Simulation summary

Formula & Space group & Functional & Result \\
\hline
Na4RuIr3Si4 & P-42m & r2SCANh & volume of the unit cell (12 atoms) 227.6 Å³ \\
Mg$_{2}$La$_{3}$In & P4/mmm, no. 123 & SevenNet-0 (machine-learned potential) & cell volume 186.7 Å³; number of atoms in the cell 6 \\
CoGa3 & P42/mnm & B3LYP & unit-cell volume 257.4 Å³; number of formula units Z 4 \\
Cu & - & TPSS & unit cell volume 45.66 Å³; number of atoms in the cell 4 \\
ZrP$_{2}$ & Pnma, no. 62 & GGA-PBEsol & conventional cell volume 194.6 Å³; number of formula units Z 4; volume per atom 16.22 Å³ \\
Gd$_{6}$NpO$_{12}$ & R$\bar{3}$, no. 148 & r2SCAN+U & conventional cell volume (hexagonal axes, 57 atoms) 832.8 Å³ \\
YMgAuO3 & P3 & r2SCAN meta-GGA & cell volume 1030 Å³; number of formula units Z 12 \\
sodium bromate & P2_13, No. 198 & HSEsol & conventional cell volume (20 atoms) 291.6 Å³; volume per atom 14.58 Å³ \\
hexagonal GdInO$_{3}$ & - & r2SCAN meta-GGA & cell volume V 432.3 Å³; number of formula units Z 6 \\
Ca$_{2}$CuRuO$_{6}$ & P2$_{1}$/c, no. 14 & r2SCAN meta-GGA & conventional cell volume 221.8 Å³; number of atoms in the cell 20; volume per atom 11.09 Å³ \\
Pt3ZnSb2 & Cmcm & SevenNet-l3i5 (machine-learned potential) & unit cell volume (24 atoms) 482.8 Å³ \\
ZnSiPAs & Cc, no. 9 & r2SCAN meta-GGA & unit cell volume 322.1 Å³; number of atoms in the cell 16 \\
Ti$_{3}$CuN & P6$_{3}$/mmc, no. 194 & GGA-PBEsol & unit cell volume 130.4 Å³; number of atoms in the cell 10 \\
Mn$_{5}$Co$_{3}$ & Cmmm, no. 65 & r2SCAN meta-GGA & cell volume V 195.8 Å³; number of formula units Z 2 \\
Th$_{2}$Ge & I4/mcm, no. 140 & r2SCAN meta-GGA & unit-cell volume (12 atoms) 336.1 Å³ \\
ordered Hf$_{0.5}$Zr$_{0.5}$O$_{2}$ & P$\bar{1}$, no. 2 & r2SCAN meta-GGA & conventional cell volume 140.0 Å³; number of atoms in the cell 12; volume per atom 11.67 Å³ \\
Rb6AlSb3 & P21/m & r2SCAN+rVV10 & volume of the conventional unit cell 793.8 Å³; number of atoms in the cell 20; volume per atom 39.69 Å³ \\
Na$_{3}$TaS$_{2}$Se$_{2}$ & Fmm2, no. 42 & DFT-LDA & cell volume (Z = 4) 721.0 Å³ \\
BaNiGaO & P4/nmm, no. 129 & r2SCAN meta-GGA & volume of the conventional unit cell (8 atoms) 142.2 Å³ \\
HfRuSn & F$\bar{4}$3m, no. 216 & r2SCAN meta-GGA & unit cell volume 251.8 Å³; number of atoms in the cell 12; volume per atom 20.98 Å³ \\
Cu$_{2}$TiTa$_{3}$O$_{11}$ & Cc, no. 9 & r2SCAN+U & unit cell volume (68 atoms) 820.8 Å³ \\
PtTe & Cmcm & HSE06 hybrid DFT & cell volume V 172.4 Å³; number of atoms in the cell 8 \\
PaS$_{2}$ & P$\bar{3}$m1, no. 164 & r2SCAN+rVV10 & unit cell volume (Z = 1) 84.84 Å³ \\
cubic perovskite MgRbF3 & Pm-3m & GGA-PBE & unit cell volume (Z = 1) 70.06 Å³; volume per atom 14.01 Å³ \\